Simulation summary

r2SCAN+U predicts that monoclinic Np3O12Rb2Sc in C2/m has an average Bader charge of Rb of 0.93 e, an average Bader charge of Sc of 2.16 e, an average Bader charge of Np of 2.91 e and an average Bader charge of O of -1.06 e.

r2SCAN+rVV10 predicts that (H3O)NO3·2H2O in P212121 has an average Bader charge of N of 0.89 e, an average Bader charge of H of 0.65 e and an average Bader charge of O of -0.91 e.

r2SCAN+rVV10 gives La7NBr12 in R-3 an average Bader charge of La of 1.55 e, an average Bader charge of N of -2.03 e and an average Bader charge of Br of -0.73 e.

r²SCAN predicts that ZnIrTaO6 in P42nm has an average Bader charge of Zn of 1.43 e, an average Bader charge of Ir of 2.13 e, an average Bader charge of Ta of 3.03 e and an average Bader charge of O of -1.10 e.

r²SCAN predicts that HfRh4Zn2Sn in P4/mmm has an average Bader charge of Hf of 1.75 e, an average Bader charge of Rh of -0.81 e, an average Bader charge of Zn of 0.38 e and an average Bader charge of Sn of 0.73 e.

r2SCAN+rVV10 gives rhombohedral I6InNaPb2 in R3 an average Bader charge of Na of 0.87 e, an average Bader charge of Pb of 1.03 e, an average Bader charge of In of 0.64 e and an average Bader charge of I of -0.59 e.

r2SCAN+rVV10 gives orthorhombic AuI2Rb3 in Immm an average Bader charge of Rb of 0.81 e, an average Bader charge of Au of -0.81 e and an average Bader charge of I of -0.81 e.

r²SCAN predicts that Ni5Pt4Cu in C2/m has an average Bader charge of Ni of 0.34 e, an average Bader charge of Pt of -0.50 e and an average Bader charge of Cu of 0.32 e.